Simulation summary

| Crystal | Symmetry | Method | Remark | Result |
|---|---|---|---|---|
| triclinic C16H12O2Se9 | P-1 | rVV10 | - | volume of the unit cell 1086 Å³; number of formula units Z 2 |
| zinc blende ZnTe | - | DFT (PBE) | - | volume of the unit cell (8 atoms) 235.9 Å³ |
| trigonal Si5Ge7 | P3 | PET-OMAD-S (machine-learned potential) | - | volume of the unit cell (12 atoms) 257.5 Å³; volume per atom 21.46 Å³ |
| orthorhombic AgAl7 | Pmmm | GAM | - | volume of the unit cell 126.5 Å³; number of atoms in the cell 8 |
| tetragonal NbW5Ta2 | I4/mmm | PET-OMAD-S (machine-learned potential) | - | volume of the unit cell 260.9 Å³; number of atoms in the cell 16 |
| Sr2Rh2CuGe3 | Amm2 | r2SCAN meta-GGA | - | volume of the unit cell (16 atoms) 320.5 Å³; volume per atom 20.03 Å³ |
| Na2Ni2MnCl8 | C2/m | r2SCAN+U | - | volume of the unit cell (Z = 2) 587.1 Å³ |
| monoclinic TaNb2W8 | C2/m | r2SCAN meta-GGA | - | volume of the unit cell (22 atoms) 360.0 Å³ |
| Sc3Co6CdIn2 | C2/m | HSE06 hybrid DFT | - | volume of the unit cell 348.9 Å³; number of atoms in the cell 24; volume per atom 14.54 Å³ |
| cubic ScTiNi4 | F-43m | r2SCAN meta-GGA | - | volume of the unit cell (24 atoms) 307.4 Å³ |
| triclinic CdHg5S2Se4 | P1 | PET-MAD-S 1.6 (machine-learned potential) | - | volume of the unit cell 340.4 Å³; number of formula units Z 1 |
| monoclinic copper(III) oxide | C2/m | r2SCAN meta-GGA | - | volume of the unit cell 198.8 Å³; number of formula units Z 4 |
| hexagonal Ru9Pt | P-6m2 | r2SCAN meta-GGA | - | volume of the unit cell 136.8 Å³; number of atoms in the cell 10; volume per atom 13.68 Å³ |
| tetragonal AgInGeSe4 | I-4 | r2SCAN+rVV10 | - | volume of the unit cell (14 atoms) 363.3 Å³; volume per atom 25.95 Å³ |
| hexagonal AmMg3P3 | P63/mmc | r2SCAN meta-GGA | - | volume of the unit cell 316.0 Å³; number of atoms in the cell 14 |
| orthorhombic Sr4Pd3Pt | Pmm2 | r2SCAN meta-GGA | - | volume of the unit cell (8 atoms) 215.2 Å³; volume per atom 26.90 Å³ |
| tetragonal YOs2Si2 | I4/mmm | PET-OMat-S (machine-learned potential) | - | volume of the unit cell (10 atoms) 169.0 Å³; volume per atom 16.90 Å³ |
| rhombohedral BaPH | R3m | r2SCAN-L | - | volume of the unit cell (hexagonal axes) 219.9 Å³; number of atoms in the cell 9 |
| ThCr2Si2-type LaNi2As2 | - | r2SCAN meta-GGA | - | volume of the unit cell (10 atoms) 173.5 Å³ |
| tetragonal CsRbPo4 | P4/mmm | r2SCAN+rVV10 | - | volume of the unit cell 272.6 Å³; number of formula units Z 1; volume per atom 45.44 Å³ |
| orthorhombic CoCuAl2 | Cmme | r2SCAN+rVV10 | - | volume of the unit cell 193.0 Å³; number of formula units Z 4 |
| tetragonal SrCaW2O8 | I-4 | MACE-MPA-0+D3(BJ) (machine-learned potential) | - | volume of the unit cell 340.9 Å³; number of formula units Z 2 |
| Rb2MnF4 | I4/mmm | r2SCANh | - | volume of the unit cell (14 atoms) 245.6 Å³; volume per atom 17.54 Å³ |
| hexagonal TaRh3 | P63/mmc | PET-OMat-S (machine-learned potential) | - | volume of the unit cell 118.3 Å³; number of atoms in the cell 8 |
| tetragonal Hf5Fe4Al | P4/mmm | r2SCAN meta-GGA | doubtful | volume of the unit cell 162.0 Å³; number of formula units Z 1 |
| Ga2Te5 | I4/m | r2SCAN meta-GGA | - | volume of the unit cell 456.0 Å³; number of atoms in the cell 14 |
| orthorhombic lanthanum titanium trioxide | - | DFT-LDA | - | volume of the unit cell 235.0 Å³; number of formula units Z 4; volume per atom 11.75 Å³ |
| V2RuB2 | Cmmm | r2SCAN meta-GGA | - | volume of the unit cell (10 atoms) 99.20 Å³ |
| TiCrMn | Imma | r2SCAN meta-GGA | - | volume of the unit cell (12 atoms) 160.1 Å³; volume per atom 13.34 Å³ |
| monoclinic Zn2PN3 | Cc | r2SCAN meta-GGA | - | volume of the unit cell (24 atoms) 249.6 Å³; volume per atom 10.40 Å³ |
| orthorhombic SrNiPt2Si2 | Cmmm | r2SCAN meta-GGA | - | volume of the unit cell 197.2 Å³; number of atoms in the cell 12; volume per atom 16.43 Å³ |
| orthorhombic Cu4TiTe2S2 | Fmm2 | BLYP | - | volume of the unit cell 819.6 Å³; number of atoms in the cell 36 |